DFT results

When Hf1 O6 Pd2 (space group Pmn2₁) is calculated with r²SCAN, the unit cell volume (72 atoms) is 836.6 Å³.

We ran r²SCAN on Be1 I4 Na2 (space group Pnma) and found that its unit cell volume (Z = 4) is 1008 Å³ and its volume per atom is 36.01 Å³.

When quadruple perovskite BiMn₇O₁₂ (space group Cm) is calculated with r²SCAN, the cell volume (40 atoms) is 414.0 Å³.

We ran GGA-PBEsol on As4 Ga4 In1 N1 (space group R3m) and found that its cell volume V (hexagonal axes, 30 atoms) is 633.0 Å³ and its volume per atom is 21.10 Å³.

We ran GGA-PBE on Pb4 S1 Se2 Te1 (space group Pmmm) and found that its volume of the conventional unit cell is 244.2 Å³ and its number of formula units Z is 1.

We ran r2SCAN+rVV10 on GaSiSb (space group P3) and found that its volume of the unit cell (Z = 24) is 1858 Å³.

We ran r2SCAN+rVV10 on Cs2 La1 Pa1 S4 (space group P2/m) and found that its unit cell volume is 246.4 Å³ and its number of atoms in the cell is 8.

When F6 Sn1 Sr1 (space group P312) is calculated with r²SCAN, the unit cell volume (Z = 1) is 136.8 Å³.

We ran r2SCAN+rVV10 on C15H12N4 (space group P-1) and found that its cell volume V (62 atoms) is 593.3 Å³.

When S1 Sb1 Sc2 (space group R3m) is calculated with mBEEF, the unit cell volume (hexagonal axes) is 263.4 Å³, the number of atoms in the cell is 12 and the volume per atom is 21.95 Å³.

We ran LDA on Si1 Sn1 (space group P6̄m2) and found that its unit cell volume is 103.2 Å³ and its number of formula units Z is 2.

We ran r²SCAN on TiV5Ir2 (space group P-4m2) and found that its unit cell volume (Z = 1) is 110.1 Å³.

We ran GGA-PBEsol on Co6 Fe1 Ni1 (space group Pm) and found that its unit-cell volume is 83.83 Å³ and its number of formula units Z is 1.

When Au2 Ca1 P2 Sr1 (space group Imm2) is calculated with PET-OMat-S (machine-learned potential), the cell volume V (24 atoms) is 538.9 Å³ and the volume per atom is 22.45 Å³.

We ran WC on La5 O9 Y1 (space group R3) and found that its conventional cell volume (hexagonal axes, Z = 3) is 703.8 Å³.

When Fe3Rh (space group R-3m) is calculated with LDA, the cell volume (hexagonal axes) is 139.8 Å³ and the number of formula units Z is 3.